Calculated properties

LaBiTc2O10 in P1, no. 1, gap: HSE06, wavelength: 589, thickness: 500 by r2SCAN with spin-orbit coupling, by independent particles and with the shift to HSE06's gap, where absorption reaches 1 per μm -> E(α = 1 μm⁻¹) with SOC 3.24 eV